Calculated properties

According to Boltzmann equation in r²SCAN+U, triclinic Ni3Na2O5 [P-1] (temperature: 300) has a r2SCAN+U BTE mode-averaged phonon linewidth normalized by frequency at room temperature of 4.37 % and a proportion of κ_lat due to intermode phonon tunnelling at room temperature (Boltzmann transport, r²SCAN+U) of 20.56 %.